Simulation summary

When chalcopyrite AgGaTe2 is calculated with r²SCAN, the maximum zone-centre phonon frequency ω_max of the modelled cell is 200.6 cm⁻¹.
When electrons in the conduction band of Sm(OH)2Cl [Pnma, orthorhombic] is calculated with HSE, the thermopower at 600 K for a doping level of 1e+18 cm⁻³ is -579 μV K⁻¹, the thermopower at 600 K for a doping level of 1e+19 cm⁻³ is -382 μV K⁻¹, the thermopower at 600 K for a doping level of 1e+20 cm⁻³ is -196 μV K⁻¹ and the thermopower at 600 K for a doping level of 1e+21 cm⁻³ is -64 μV K⁻¹.
When L10 NiPd [P4/mmm, tetragonal] is calculated with r²SCAN, the magnetisation μ0M is 0.55 T and the degree of spin polarisation at the Fermi energy is -80 %.
We ran HSE06 + SOC on Sr2CaBN3 [P4/mmm, tetragonal] and found that its number density of carriers of each sign without doping at 900 K is 2e+15 cm⁻³.
We ran r²SCAN on HoNiGe2 [Cmcm, orthorhombic] and found that its reflectivity at 450 nm is 48 %, its reflectivity at 550 nm is 47 %, its reflectivity at 633 nm is 49 % and its reflectivity at 650 nm is 50 %.
We ran r²SCAN on LuRuH4 [Ama2, orthorhombic] and found that its free-carrier plasma energy without interband screening is 3.77 eV, its lowest unscreened intraband plasma energy over electric-field directions is 1.13 eV, its lowest bulk plasmon energy is 2.14 eV, its above-plasmon transparency window width is 0.00 eV, its solar absorptance at zero transmittance is 59 % and its daylight transmittance of a 10 nm film is 51 %.
We ran r²SCAN on CsTiAt3 [P63/mmc, hexagonal] and found that its mean-field transition temperature TMF is 373 K and its TCW is -314 K.
When HfAu2Zn3 [P6/mmm] is calculated with r²SCAN, the absorption cross section per unit volume of a small sphere in water from 400 to 700 nm is 16 μm²/μm³ and the absorption cross section per unit volume of a small sphere in water from 700 to 1350 nm is 5.1 μm²/μm³.
When HgCd2Te2Se [Cmc21] is calculated with r²SCAN + SOC (remark: The undoped crystal's own electrons and holes change the coefficient by 10 μV/K or more up to 10¹⁸ per cm³ at 600 K and up to 10¹⁹ at 900 K, and the second set's often at heavier doping and lower temperature too. Those values, of which some even have their sign reversed, hang on the gap, and on giving electrons and holes the same relaxation time. r2SCAN usually makes a gap too narrow. HSE06 gives these bands a gap of 0.78 eV), the a-axis electrical conductivity per relaxation time σ/τ of the undoped material at room temperature is 0.00021 ×10¹⁸ per Ω m s, the a-axis electrical conductivity per relaxation time σ/τ of the undoped material at 600 K is 0.042 ×10¹⁸ per Ω m s, the a-axis electrical conductivity per relaxation time σ/τ of the undoped material at 900 K is 0.29 ×10¹⁸ per Ω m s, the intrinsic b-axis conductivity per unit relaxation time (σb/τ) at room temperature is 0.00025 ×10¹⁸ per Ω m s, the intrinsic b-axis conductivity per unit relaxation time (σb/τ) at T = 600 K is 0.046 ×10¹⁸ per Ω m s and the intrinsic b-axis conductivity per unit relaxation time (σb/τ) at T = 900 K is 0.32 ×10¹⁸ per Ω m s.
We ran r²SCAN+rVV10 on WS2 monolayer/Cr(100) (remark: the sheet didn't stay whole) and found that its unrelaxed W_sep is 2.76 J/m^2, its interfacial spacing is 2.02 Å, its work function Φ of the contact is 4.15 eV and its vacuum-level shift ΔE_vac upon sheet adsorption is 0.533 eV.
When UNp4S10 [I4/m, tetragonal] is calculated with r²SCAN shifted to the HSE06 gap, the zero-frequency electronic refractive index is 2.91, the ion-clamped dielectric constant is 8.44, the optical constant n at 589 nm is 3.71, the double refraction at long wavelengths is 0.077, the birefringence Δn at 589 nm is 0.173 and the direct absorption onset at α = 1 μm⁻¹ is 1.99 eV.
When Ba2SeO5 [Pnma, orthorhombic] is calculated with HSE06+D3, the ΔEf is -2.05 eV/atom.
When a sheet of Mg2Ga2S5 (two layers, parallel, S over Ga) is calculated with HSE06+D3, the calculated band-gap energy is 2.49 eV.
When the (0001) surface of Ti3InB4 [P-6m2] is calculated with r²SCAN+rVV10, the surface energy is 2.06 J/m^2.
When Ba2RhHfO6 [Fm-3m, cubic] is calculated with r²SCAN, the cell volume per atom is 13.6 Å3/atom.
When Rb2NaYbBr6 [Fm-3m, cubic] is calculated with r²SCAN+rVV10, the nearest-neighbour bond length d(Yb–Br) is 2.73 Å, the nearest-neighbour bond length d(Na–Br) is 2.81 Å and the nearest-neighbour bond length d(Rb–Br) is 3.91 Å.
When a fluorine interstitial in cubic BaF2 is calculated with HSE (remark: further charges may be stable), the ε(0/-) − Ev is 1.63 eV and the Ec − ε(0/-) is 7.14 eV.
We ran r²SCAN on YTiSbO6 [P-31c, trigonal] (at 600 K) and found that its force from third-order IFCs as % of that from second-order IFCs at classical thermal displacements is 20, its percentage contribution of four-phonon processes to the scattering of heat-carrying phonons is 7 and its Wigner coherence term as a percentage of total κL is 15.
When PdNiSn4 [P4/mmm] is calculated with r²SCAN, the mean density of states in a window of roughly ±0.2 eV centred on EF is 0.393 states/eV per atom, the ħω_p (directional average) is 6.141 eV, the ab-plane unscreened plasma frequency is 6.187 eV, the Drude plasma energy ħω_p along the c axis is 6.047 eV, the orientation-averaged ρλ product is 12.33 10⁻¹⁶ Ω m² and the (ρλ)_ab is 12.31 10⁻¹⁶ Ω m².
We ran r²SCAN + SOC on Ag2InGaSe4 [I-4, tetragonal] (remark: The undoped crystal's own electrons and holes change the coefficient by 10 μV/K or more up to 10¹⁸ per cm³ at 600 K and up to 10¹⁹ at 900 K, and the second set's often at heavier doping and lower temperature too. Those values, of which some even have their sign reversed, hang on the gap, and on giving electrons and holes the same relaxation time. r2SCAN usually makes a gap too narrow. HSE06 gives these bands a gap of 1.15 eV) and found that its thermoelectric power of the undoped crystal parallel to the a axis at 600 K is -400 μV K⁻¹, its thermoelectric power of the undoped crystal parallel to the a axis at 900 K is -271 μV K⁻¹, its Seebeck coefficient along c at zero doping and T = 600 K is -384 μV K⁻¹ and its Seebeck coefficient along c at zero doping and T = 900 K is -268 μV K⁻¹.
When Ti3VCN [Amm2, orthorhombic] is calculated with HSE (remark: doubtful: it includes the strain energy of another functional's geometry), the ΔEf is -1.06 eV/atom.
We ran r²SCAN, for the best-conducting or the mean polarisation on Hf4BN2 [C2/m, monoclinic] (remark: above a zero of ε1 at 1.11 eV that is too damped to count) and found that its lowest plasmon energy (best-conducting or mean polarization) is 17.56 eV.
We ran r²SCAN on V2MnNi9 [P4/mmm, tetragonal] and found that its free-carrier plasma energy without interband screening is 2.17 eV, its lowest unscreened intraband plasma energy over electric-field directions is 1.80 eV, its lowest bulk plasmon energy is 10.90 eV, its plasmonic FOM (−Re ε/Im ε) at 633 nm is 0.08, its solar absorptance at zero transmittance is 32 % and its daylight transmittance of a 10 nm film is 9 %.
We ran r²SCAN on Ba4SrRu3O12 [P63mc] and found that its nearest-neighbour bond length d(Ru–O) is 1.87 Å, its nearest-neighbour bond length d(Sr–O) is 2.36 Å and its nearest-neighbour bond length d(Ba–O) is 2.81 Å.